B18LiN18 [C2/m]
functional: r2SCAN+D4
magnetic moment per formula unit: 0.00 μB

Fe3Sn [Pm-3m]
functional: DFT (LDA)
total magnetic moment: 6.85 μB/formula unit

Cl4CuNa2 [C2/m]
functional: DFT (r2SCAN)
net magnetic moment: 0.00 μB per formula unit

tetragonal AgI [P4/nmm]
functional: r2SCAN+rVV10
net moment per formula unit: 0.00 μB

B2C2Mo3Zr [Amm2]
functional: DFT (r2SCAN)
total spin moment per formula unit: 0.00 μB

PtCu3 [Pm-3m]
functional: DFT (r2SCAN)
total magnetic moment per formula unit: 0.00 μB

As2CaNi [Cmcm]
functional: DFT (r2SCAN)
net moment per formula unit: 0.00 μB

FeMnNb2 [P4/mmm]
functional: DFT (LDA)
remark: another spin order may be lower
magnetic moment: 0.62 μB per formula unit

Ce3CBi [Pm-3m]
functional: r2SCAN+rVV10
remark: the magnetic order is undecided
magnetic moment: 2.88 μB/formula unit

Au4Cs3Rb [Im-3m]
functional: DFT (r2SCAN)
net magnetic moment: 0.00 μB/formula unit

BaP2Re2 [I4/mmm]
functional: DFT (r2SCAN)
total spin moment: 0.00 μB/formula unit

Ba3Gd4O9 [R32]
functional: DFT (r2SCAN)
remark: the magnetic order is undecided
magnetic moment: 0.00 μB/formula unit

LiV3O4 [Pmmm]
functional: r2SCAN+U
net magnetic moment: 0.00 μB/formula unit

O2PbSeV [P4/mmm]
functional: DFT (PBEsol)
remark: another spin order may be lower
magnetic moment per formula unit: 1.07 μB

CuF6H2Hg [P2_1/c]
functional: DFT (r2SCAN)
net magnetic moment: 0.00 μB per formula unit

hexagonal Mn3Sn [P63/mmc]
functional: r2SCAN+rVV10
remark: other calculations of this phase find no net moment
net moment: 11.03 μB/formula unit

Am2LiO3 [Immm]
functional: DFT (r2SCAN)
net moment per formula unit: 13.00 μB

CaAl2Si2-type As2BaMg2
functional: DFT (r2SCAN)
total magnetic moment: 0.00 μB/formula unit

Cl6Cu2Mo [R3]
functional: rev-vdW-DF2
remark: another spin order may be lower
total spin moment: 2.00 μB per formula unit

Ni2GaO4 [Fd-3m]
functional: r2SCAN+U
net magnetic moment: 3.00 μB/formula unit

AlBe2CuS4 [I-4]
functional: DFT (r2SCAN)
magnetic moment: 0.00 μB per formula unit

CoMnN2Zn6 [I4/mmm]
functional: DFT (LDA)
remark: doubtful; another spin order may be lower
total magnetic moment: 1.04 μB per formula unit

Pb3O2(OH)2 [P-421c]
functional: r2SCAN+rVV10
total spin moment: 0.00 μB/formula unit

CuO3ScSeSr2 [P4/nmm]
functional: DFT (r2SCAN)
magnetic moment: 0.00 μB/formula unit

AsClCuSc [R3m]
functional: DFT (LDA)
magnetic moment per formula unit: 0.00 μB

CdCoO2 [R-3m]
functional: hybrid DFT (HSE06)
remark: other calculations of this phase find no net moment
net moment: 3.0 μB per formula unit

Ag2GaInO4 [R-3m]
functional: DFT (r2SCAN)
total magnetic moment: 0.00 μB/formula unit

AlGdTe2 [P1]
functional: DFT (r2SCAN)
remark: another spin order may be lower
net moment: 7.0 μB/formula unit

NaGeI3 [P1]
functional: r2SCAN+rVV10
magnetic moment: 0.00 μB/formula unit

Ca4MgO5 [I4]
functional: r2SCAN+rVV10
total spin moment: 0.00 μB per formula unit

Lu2I2Br [C2/m]
functional: r2SCAN+D4
net magnetic moment: 0.00 μB per formula unit

Mg3ZnTe4 [P-43m]
functional: r2SCAN0
total magnetic moment per formula unit: 0.00 μB